Computed values

Task: estimate the r²SCAN+U result for Zn3Fe8GaO16 (space group Pm, No. 6).
Answer: effective mass of electrons along the crystallographic a axis 1.4 mₑ, electron effective mass along b 1.9 mₑ and electron effective mass along the c axis 40 mₑ